Calculated properties

DFT-r2SCAN gives Sc$_5$Co$_2$PtIn$_2$ (P4/mbm) a magnetic moment of 0.67 μB/formula unit.